r2SCAN with HSE06's shift gives amorphous Sb28Ge13Ga6Te53 (remark: a learned potential made the glass; this method failed a lab check: Tauc gap, between like materials) a computed optical band gap E_g from the Tauc plot of 0.512 eV.
PBEsol predicts that Sr2PdLiAs2 (space group Pmma) (remark: doubtful) has an energy per atom referenced to the Amm2 atomic arrangement of 23.21 meV/atom.
r2SCAN gives Sc5In3N8 (space group Pmmm) an E_f of -1.30 eV atom⁻¹.
HSE06 predicts that CdZnTeS (space group R3m) has a computed minimum vertical gap between the valence and conduction bands of 1.54 eV.
r2SCAN predicts that PuHfF7 (space group P21) has a site-resolved magnetic moment (Pu) of 4.39 μ_B.
r2SCAN gives ScHfPdPt (space group F-43m) an ε_1 at 633 nm of -6.8 and an Im(ε) at 633 nm of 7.8.
r2SCAN predicts that the (311) face of Fe2Ni3Cu (space group Cmmm) has a work function φ of 4.92 eV.
HSEsol predicts that Ba2SmInSe5 (space group Cmc21) has an E_f of -1.87 eV atom⁻¹.
r2SCAN gives two-layer pseudowollastonite (CaSiO3) ((001) in-plane biaxial strain of -1%) a lowest optical-branch frequency at the BZ center (negative for an imaginary mode) of 84.16 cm^-1, a mean high-frequency relative permittivity of 2.730 and a static refractive index n(0) averaged over directions of 1.652. Experimentally, unstrained CaSiO3 (pseudowollastonite, C2/c) has a refractive index of 1.611 (at 589 nm).
r2SCAN gives Mg2RhGe2 (space group C2/m) a lightness (L*) of 75, a CIELAB a* (+ red, − green) of 4, a b* (CIELAB color) of -1 and a metric chroma C*_ab of 4.
LDA gives ScCoSi (space group Pnma) a net spin moment of 0.00 μ_B/atom.
r2SCAN gives CuVO3 (space group Im-3) a net spin moment of 0.00 μ_B/atom.
r2SCAN with HSE06 band edges gives a substitutional N impurity at the O site in α-B6O (remark: further charges may be stable) a trap level E_t − E_v (0/-) of 1.53 eV and a trap depth E_c − E_t (0/-) of 1.27 eV.
r2SCAN predicts that ZrRh2Si2 (space group P21/m) has an elastic constant C46 of -24.4 GPa.
r2SCAN predicts that NaTbP4O12 (space group P21/c) has an average Bader charge of Na of 0.91 e, an average Bader charge of Tb of 2.39 e, an average Bader charge of P of 3.88 e and an average Bader charge of O of -1.57 e.
r2SCAN+rVV10 predicts that Nb2PtTe6 (space group C2/m) has an unscreened Drude plasma frequency ħω_p of 2.07 eV, a minimum unscreened plasma energy over polarizations of 0.69 eV, a ħω of the lowest plasmon of 18.11 eV, an opaque-surface solar absorptance α_sol of 57 %, a T_vis of a 10 nm film of 32 % and an energy width ΔE of the hyperbolic window of 0.10 eV.
r2SCAN gives BaIrSbO6 (space group P312) a pressure coefficient of the band gap dE_g/dP of 1.2 meV/GPa, a computed hydrostatic deformation potential of the gap (dE_g/dlnV) of -0.11 eV, a computed V(∂E_g^dir/∂V) of -0.46 eV, a slope of ln(magnetic moment) vs. ln(volume) of 0.09 and an inverse volume compressibility of 87.3 GPa.
r2SCAN+U gives MnSbF4 (space group I41/amd) (remark: has imaginary modes; may be too low, without LO-TO splitting) an ω_max of 467 cm^-1.
r2SCAN predicts that BaCa(O2)2 (space group P-1) has a percentage change in lattice constant a for a volume change of 1% of 0.34, a percentage b-axis strain at 1% volumetric strain of 0.37 and a Δc/c_0 in percent at a ΔV/V_0 of 1% of 0.27.
r2SCAN gives ScPt2In2 (space group Pmmn) an unscreened Drude plasma frequency ħω_p of 4.95 eV, a minimum unscreened plasma energy over polarizations of 3.34 eV, a ħω of the lowest plasmon of 12.42 eV, a −ε′/ε″ (633 nm) of 0.04, an opaque-surface solar absorptance α_sol of 39 % and a T_vis of a 10 nm film of 27 %.
r2SCAN+U and HSE06 gives BaMnB2O5 (space group P21/c) a largest ω_LO among the polar modes of 1470 cm^-1.
r2SCAN gives Zn5Ga12O2N14 (space group Imm2) a shear modulus G of 33 GPa and an E-modulus of 90 GPa.
r2SCAN+U gives Mn3(AsO4)2 (space group P21/c) a T_CW of -45 K.
r2SCAN gives CaRh2O4 (space group Pnma) (at T = 300 K) a lattice heat conductivity of 15 W/m·K, a monoisotopic lattice thermal conductivity of 15 W/m·K, a phonon thermal conductivity for a grain size of 100 nm of 9.5 W/m·K, a lattice thermal diffusivity α_L of 5.1 mm²/s, an isochoric heat capacity Cv of 2.88 MJ/(m³ K) and a heat-capacity-weighted anharmonic linewidth-to-frequency ratio in percent of 1.3.
r2SCAN predicts that V12NiSn3 (space group Pmmm) has an electron occupation of the 3d subshell per vanadium atom of 4.0, a band center ε_3d − E_F of occupied V states of -1.56 eV, an electron occupation of the 3d subshell per nickel atom of 8.7, a band center ε_3d − E_F of occupied Ni states of -2.27 eV, an electron occupation of the 5s subshell per tin atom of 1.3 and a band center ε_5s − E_F of occupied Sn states of -8.69 eV.
r2SCAN gives Cr3CAs (space group Cmcm) a computed band-gap energy of 0.00 eV.
r2SCAN with HSE06 band edges predicts that B on the S site in CaB4S7 (space group Pmn21) (Wyckoff site 4b, x = 0.24, y = 0.84, z = 0.51) (remark: further charges may be stable) has a trap level E_t − E_v (+/-) of 1.14 eV, a trap depth E_c − E_t (+/-) of 2.63 eV, a trap level E_t − E_v (-/2-) of 3.01 eV, a trap depth E_c − E_t (-/2-) of 0.76 eV, a trap level E_t − E_v (2-/3-) of 3.73 eV and a trap depth E_c − E_t (2-/3-) of 0.04 eV.
r2SCAN+U gives Ba3Mn2PuO9 (space group P-3m1) a site-resolved magnetic moment (Mn) of 3.02 μ_B and a site-resolved magnetic moment (Pu) of 3.17 μ_B.
r2SCAN+rVV10 gives amorphous Si66Al14Ti12B8 oxide (remark: a learned potential made the glass) a mass density ρ_m of 2.48 g/cm^3.
r2SCAN gives Lu2UO6 (space group P2/c) (temperature: 300) a lattice contribution to the c-axis thermal conductivity at 300 K from Boltzmann transport theory at the r2SCAN level of 3.68 W/m·K.
r2SCAN+rVV10 predicts that MgSnAsP (space group I212121) (remark: without LO-TO splitting) has a highest-frequency Γ mode without LO–TO splitting of 344 cm^-1.
HSE06+D3(BJ) predicts that Au2BrI (space group P-421m) (at 0.5 GPa) (remark: without LO-TO splitting) has a highest-frequency Γ mode without LO–TO splitting of 242 cm^-1.